We ran r²SCAN on Cu1 La1 Mn1 Se3 (P2$_{1}$/m) (at a temperature of 300 K) and found that its κ$_{ph}$ ∥ a is 1.0 W/mK, its κ$_{L}$,b is 1.8 W/mK and its LTC along the c-axis is 1.4 W/mK.
We ran r²SCAN on Cu1 F1 O3 P1 (P-1) and found that its d$_{NN}$(P–O) is 1.49 Å, its d$_{NN}$(P–F) is 1.55 Å and its d$_{NN}$(Cu–O) is 1.89 Å.